Calculated properties

## K₂BeGeSe₄ [I4̄]
r²SCAN+rVV10 results
average volume per atom: 26.0 Å³/atom